DFT results

Compound & Symmetry & Case & Method & Remark & Result \\
\hline
WTaN & P4/nmm & - & r²SCAN & - & theoretical density 16.88 g/cm3; atomisation energy per atom 7.73 eV/atom; N(EF) 0.22 per eV per atom \\
amorphous Al13.5Zr12.5Si9.6O64.4 & - & - & r2SCAN+rVV10 & a learned potential made the glass; this method failed its lab check; its conductivities tend to be low & κAF at 300 K 0.945 W m-1 K-1; α(300 K) 0.418 mm²/s \\
IrTeSe & Pnma & - & r2SCAN+rVV10 & - & calculated lowest direct bandgap 0.60 eV \\
Ga2AgBa2 & C2/m & - & r²SCAN & - & Bader partial charge averaged over Ba sites 1.18 e; Bader partial charge averaged over Ag sites -0.70 e; Bader partial charge averaged over Ga sites -0.83 e \\
amorphous ZnSnO3 & - & F on O's site, mean over sites, Fermi level at the valence band's top, against F2 molecules and O2 molecules & r²SCAN & the same calculation in HSE06 failed its lab check; a learned potential made the glass & formation energy of the +1 charge state -2.32 eV \\
Sn4In5Sr2 & C2/m & - & r²SCAN & - & elastic constant C11 55.6 GPa; elastic constant C12 33.3 GPa; elastic constant C13 35.2 GPa; elastic constant C22 60.3 GPa; elastic constant C23 25.1 GPa; elastic constant C33 58.9 GPa \\
KCeAlS4 & P21/m & - & r2SCAN+rVV10 shifted to the HSE06 gap & - & calculated offset of the absorption onset above the band gap 0.01 eV; direct optical absorption onset E_onset at 10 μm⁻¹ 1.99 eV; direct contribution to the absorption coefficient at 589 nm 19 per μm; ideal solar cell efficiency for a 0.5 μm thick absorber with direct absorption only 33.1 % \\
InGa4P2As3 & Imm2 & -4.5% biaxial strain in the (001) plane & GGA-PBEsol & - & hole effective mass (harmonic mean over directions) 0.118 m_e; energy difference ΔE with respect to the unstrained lattice 36.41 meV per atom; direction-averaged in-plane stress σip (positive for tension) -5.968 GPa \\
β-KrF2 & P42/mnm & - & r2SCAN+rVV10 & - & DOS effective mass md* of the conduction band 8.3 m_e; effective density of states at the conduction band edge at 300 K 6e+20 cm^-3; energy difference between the first and second conduction bands 0.00 eV; hole effective mass 2.2 m_e; m*_DOS,h 2.4 m_e; effective DOS Nv (T = 300 K) 9.4e+19 cm^-3 \\
C6H12N2PdS4 & P-1 & under 3 GPa & rVV10 & - & hole effective mass (harmonic mean over directions) 2.189 m_e \\
AlGaTe2 & P-6m2 & - & DD-r2SCANH with spin-orbit coupling & - & energy by which the lowest direct gap exceeds the band gap with the DD-r2SCANH functional 0.50 eV \\
Ga2Na8O7 & P21/c & point defect V_O, 4e site (0.04, 0.65, 0.61) & HSE & further charges may be stable & (+2/+1) level relative to the valence band maximum 2.10 eV; (+2/+1) level's depth below the conduction band minimum 1.88 eV; (+1/0) level relative to the valence band maximum 2.61 eV; donor ionization energy (+1/0) 1.37 eV \\